Sn3CSi [R3m] by PET-MAD-S 1.6 (machine-learned potential) => cell volume (hexagonal axes, Z = 6) 697.8 Å³
ZnNi₂GeO₅ [P2₁/m, No. 11] by r2SCAN+U => cell volume (Z = 8) 717.8 Å³
La2PtAuAl6 [Cm] by PBE => volume of the unit cell (20 atoms) 416.6 Å³
In₅GaAsPSb₄ [Cm, No. 8] by BEEF-vdW => cell volume V (24 atoms) 794.6 Å³
AgCrHfS4 [P2/m] by PBEsol => unit cell volume 134.9 Å³, number of atoms in the cell 7
rhombohedral LAO [R-3c, No. 167] by r2SCAN => cell volume V (hexagonal axes, Z = 6) 326.4 Å³, volume per atom 10.88 Å³
Hg₃Se₂Br₂ [Pmc2₁, No. 26] by HSE06+D3 => volume of the conventional unit cell (14 atoms) 425.2 Å³
HgPbSTe [R3m, No. 160] by PBEsol => unit cell volume (hexagonal axes) 403.2 Å³, number of formula units Z 3, volume per atom 33.60 Å³
Pt2ZnSi [P21/m] by r2SCAN => unit cell volume (8 atoms) 126.6 Å³
Sr₄CdCuP₂As₂ [Cm, No. 8] by PBEsol => volume of the conventional unit cell (20 atoms) 526.3 Å³
1T-palladium ditelluride by rVV10 => unit cell volume 78.47 Å³, number of formula units Z 1
Ca₃SeF₄ [R-3m, No. 166] by r2SCAN => conventional cell volume (hexagonal axes) 395.5 Å³, number of atoms in the cell 24